Computed values

Cs2TlI5 [I4mm] / r2SCAN+rVV10 shifted to the HSE06 gap / calculated absorption onset energy minus bandgap: 0.27 eV / lowest photon energy with direct absorption coefficient α_dir ≥ 10 μm⁻¹: 1.92 eV / direct optical absorption coefficient α at λ = 589 nm: 20 per μm / ideal PCE at 0.5 μm absorber thickness (direct transitions only): 24.9 %
CsGeVI6 [No. 5] / r2SCAN+U+rVV10 shifted to the HSE06 gap / calculated absorption onset energy minus bandgap: 0.05 eV / lowest photon energy with direct absorption coefficient α_dir ≥ 10 μm⁻¹: 2.55 eV / direct optical absorption coefficient α at λ = 589 nm: 1.1 per μm / ideal PCE at 0.5 μm absorber thickness (direct transitions only): 15.3 %
CdZnO2 [No. 115] / r2SCAN shifted to the HSE06 gap / calculated absorption onset energy minus bandgap: 0.00 eV / lowest photon energy with direct absorption coefficient α_dir ≥ 10 μm⁻¹: 1.98 eV / direct optical absorption coefficient α at λ = 589 nm: 11 per μm / ideal PCE at 0.5 μm absorber thickness (direct transitions only): 32.3 %
Li2ScNpO6 [No. 146] / r2SCAN shifted to the HSE06 gap+SOC / calculated absorption onset energy minus bandgap: 0.02 eV / lowest photon energy with direct absorption coefficient α_dir ≥ 10 μm⁻¹: 3.91 eV / direct optical absorption coefficient α at λ = 589 nm: 0.00 per μm / ideal PCE at 0.5 μm absorber thickness (direct transitions only): 8.3 %
Cs2NpO2Se2 [No. 12] / r2SCAN+rVV10 shifted to the HSE06 gap / calculated absorption onset energy minus bandgap: 0.21 eV / lowest photon energy with direct absorption coefficient α_dir ≥ 10 μm⁻¹: 2.09 eV / ideal PCE at 0.5 μm absorber thickness (direct transitions only): 24.2 %
Lu2PoO2 [No. 139] / r2SCAN shifted to the HSE06 gap / calculated absorption onset energy minus bandgap: 1.38 eV / lowest photon energy with direct absorption coefficient α_dir ≥ 10 μm⁻¹: 2.38 eV / direct optical absorption coefficient α at λ = 589 nm: 0.00 per μm / ideal PCE at 0.5 μm absorber thickness (direct transitions only): 4.7 %
CaCuCrS3 [P21/m] / r2SCAN shifted to the HSE06 gap / calculated absorption onset energy minus bandgap: 0.33 eV / lowest photon energy with direct absorption coefficient α_dir ≥ 10 μm⁻¹: 2.50 eV / direct optical absorption coefficient α at λ = 589 nm: 3.9 per μm / ideal PCE at 0.5 μm absorber thickness (direct transitions only): 24.0 %
Na3Ho3SnS8 [No. 166] / r2SCAN shifted to the HSE06 gap (remark: 4f levels left out) / calculated absorption onset energy minus bandgap: 0.18 eV / lowest photon energy with direct absorption coefficient α_dir ≥ 10 μm⁻¹: 3.44 eV / direct optical absorption coefficient α at λ = 589 nm: 1.5 per μm / ideal PCE at 0.5 μm absorber thickness (direct transitions only): 21.5 %
Rb3PbCr2Cl9 [No. 5] / r2SCAN+U+rVV10 shifted to the HSE06 gap / calculated absorption onset energy minus bandgap: 0.10 eV / lowest photon energy with direct absorption coefficient α_dir ≥ 10 μm⁻¹: 2.86 eV / direct optical absorption coefficient α at λ = 589 nm: 0.00 per μm / ideal PCE at 0.5 μm absorber thickness (direct transitions only): 11.2 %
Cs2US4 [I4/mmm] / r2SCAN+rVV10 shifted to the HSE06 gap / calculated absorption onset energy minus bandgap: 0.06 eV / lowest photon energy with direct absorption coefficient α_dir ≥ 10 μm⁻¹: 1.53 eV / ideal PCE at 0.5 μm absorber thickness (direct transitions only): 31.3 %
NaInGeS3 [P21/m] / r2SCAN+rVV10 shifted to the HSE06 gap / calculated absorption onset energy minus bandgap: 0.17 eV / lowest photon energy with direct absorption coefficient α_dir ≥ 10 μm⁻¹: 2.58 eV / direct optical absorption coefficient α at λ = 589 nm: 4.1 per μm / ideal PCE at 0.5 μm absorber thickness (direct transitions only): 21.9 %
Bi2O(PO4) [C2/c] / r2SCAN shifted to the HSE06 gap / calculated absorption onset energy minus bandgap: 0.00 eV / lowest photon energy with direct absorption coefficient α_dir ≥ 10 μm⁻¹: 2.47 eV / direct optical absorption coefficient α at λ = 589 nm: 0.00 per μm / ideal PCE at 0.5 μm absorber thickness (direct transitions only): 14.6 %